DFT results

crystal; space group; system; functional; remark; result
KHgAsCl₆; P312; -; r2SCAN+rVV10; -; "ab-plane hole mass 9.6 mₑ; effective hole mass along the crystallographic c axis 2.7 mₑ"
Ti₂VSn; P4/mmm; (110) face, film thickness 4.7 Å; r2SCAN; -; net magnetic moment μ 0.80 μB per atom
NbSe₂Br₂; C2/m; -; HSE06; -; computed energy band gap of an isolated layer 2.09 eV
Mg₂BeZn₂Te₅; I-4m2; -; HSE06; -; computed E_gap 2.74 eV
SrAl2Te4; P4/nbm; -; r2SCAN+rVV10; -; "Al 3p orbital occupancy per atom 1.8; Te 5s orbital occupancy per atom 1.7; mean energy of the filled tellurium 5s states measured from the valence band edge -10.39 eV; Te 5p orbital occupancy per atom 4.6; mean energy of the filled tellurium 5p states measured from the valence band edge -1.85 eV"
Th₂Al₂C₃; Pnnm; -; r2SCAN; -; "elastic stiffness C11 292 GPa; elastic stiffness C12 74.2 GPa; elastic stiffness C13 73.7 GPa; elastic stiffness C22 300 GPa; elastic stiffness C23 79.7 GPa; elastic stiffness C33 294 GPa"
CaRhSn; Pnma; -; r2SCAN; -; "shear elastic modulus 26.6 GPa; tensile modulus 72.3 GPa; Poisson ratio 0.36; ρ_calc 6.66 g/cm3; bulk modulus under hydrostatic loading 81.2 GPa; universal anisotropy index (5G_V/GR + KV/KR − 6) 0.57"
film of F-43m InP(110) on I-42d CdSnAs₂(110); -; -; r2SCAN+rVV10 with HSE06 band edges; not checked against measurements; "band offset VBM(InP) − VBM(CdSnAs₂) -0.53 eV; band offset CBM(InP) − CBM(CdSnAs₂) 0.66 eV"
HfTiN₂Br₂; P2/m; -; HSE06+D3(BJ); -; atomic volume 16.6 Å3/atom
Rb₂CeCl₈; C2/m; -; r2SCAN+rVV10; -; "pressure coefficient of the band gap dE_g/dP -178 meV/GPa; computed band-gap deformation potential dE_g/d ln V 1.13 eV; computed change in the smallest direct energy gap per unit volumetric strain 1.10 eV; bulk modulus under hydrostatic loading 6.3 GPa"
Cs₂K₂TeO₅; P4₂/mnm; evaluated at temperature T = 300 K; r2SCAN; -; "wavenumber below which vibrational modes carry 50% of the heat current 35 cm^-1; wavenumber below which vibrational modes carry 90% of the heat current 232 cm^-1"
Cmcm Zr₃AlN(010)/Cmcm SrSn(010) interface; -; -; r2SCAN+rVV10; -; "ideal work of separation (W_sep) 1.75 J m-2; minimum atom–atom distance between film and substrate 3.01 Å; contact potential across the interface 1.89 eV"
Cs₂AgAuCl₆; I4/mmm; +1.6% strain applied along the [001] axis; PBEsol; -; lowest ω_opt(Γ) (< 0 if imaginary) 34.90 cm^-1
zinc-blende ZnS; F-43m; vacancy of S next to a vacancy of Zn; HSE06; "the host may rearrange around v_S–v_Zn(+2); shallow levels aren't counted"; max. stable charge state 2 e
Si₂H₇NS; Cc; biaxially strained by +0.75% in the (001) plane; HSE06; -; effective mass of electrons 0.60 mₑ
melt-quenched amorphous Ga–Al–In–O (31.2 at.% Ga, 6 at.% Al, 2.8 at.% In and 60 at.% O); -; -; r2SCAN with HSE06's shift; a learned potential made the glass; RI at 633 nm 1.864
AlNiO₃; R3c; -; PBEsol; -; "N(E) within ~0.2 eV of EF 0.244 states/eV per atom; G_VRH 113.0 GPa; VRH Young's modulus 292.8 GPa; C11 393.5 GPa; C12 171.2 GPa; C13 157.8 GPa"
FeCo₅Ga₆; Immm; -; r2SCAN; -; ΔHf -0.14 eV atom⁻¹
RaTl₂Po₂; R-3m; -; HSE06+D3; -; net magnetic moment μ 0.00 μB per atom
MgPt₉Al₂; P4/mmm; -; r2SCAN; -; "intensity reflection coefficient at 450 nm 66 %; intensity reflection coefficient at 550 nm 62 %; intensity reflection coefficient at 633 nm 57 %; intensity reflection coefficient at 650 nm 56 %"
BaMg2Ag4Zn; R-3m; neutral Mg-on-Ba antisite, 32-atom cell, from the pure elements; r2SCAN+SOC; doubtful: it includes the strain energy of another functional's geometry; ΔEf 1.60 eV
Pd4SiGe3; Pmm2; -; r2SCAN; -; lowest ω_opt(Γ) (< 0 if imaginary) -54.44 cm^-1
δ-Pd₂Al₃; P-3m1; -; r2SCAN; -; "real part of the relative permittivity at 633 nm -1.2; ε″(633 nm) 18"
Gd₂Re₃B₆; C2/c; -; r2SCAN; -; "magnetic polarization J 1.22 T; P(EF) 1 %"
lithium antimonate (LiSbO₃); Pnna; n-type conduction; r2SCAN + spin-orbit coupling; -; "Seebeck coefficient (1e+18 cm⁻³ doping, 300 K) -387 uV/K; Seebeck coefficient (1e+19 cm⁻³ doping, 300 K) -198 uV/K; Seebeck coefficient (1e+20 cm⁻³ doping, 300 K) -62 uV/K"
Hg₂TlBr; Cmcm; -; r2SCAN+rVV10; -; ρλ along the worst axis 271 ×10⁻¹⁶ Ω m²
MoIBr₃; C2/m; -; HSE06; -; computed E_gap 0.33 eV
potassium cobalt formate (KCo(HCO₂)₃); C2/c; -; r2SCAN+U; -; magnetic polarization J 0.21 T
Mn₂TaAl; Fm-3m; -; r2SCAN; -; computed E_gap 0.00 eV
ScPd₄Zn₃; R-3m; -; r2SCAN; -; "dNN(Pd–Zn) 2.56 Å; dNN(Sc–Pd) 2.72 Å"
Ti₂MnIn; P4/mmm; -; MACE-MPA-0 (machine-learned potential); doubtful: it relaxed to a cell whose proportions differ from the given one's by over 8%; "G_VRH 32.27 GPa; VRH Young's modulus 87.53 GPa; C11 193.7 GPa; C12 37.40 GPa; C13 89.19 GPa; C33 107.8 GPa"
CsMnScSe3; Cmcm; -; r2SCAN+rVV10 shifted to the HSE06 gap; -; "static refractive index n(0) 2.40; high-frequency dielectric constant ε∞ 5.78; real part of the complex refractive index at 589 nm 2.64; long-wavelength refractive-index anisotropy 0.237; birefringence at 589 nm 0.399; direct absorption onset at α = 1 μm⁻¹ 2.74 eV"